Calculated properties

crystal & space group & functional & net magnetic moment [μB/atom] \\
\hline
monoclinic C1 Cu2 & P2$_{1}$/m & r2SCAN & 0.00 \\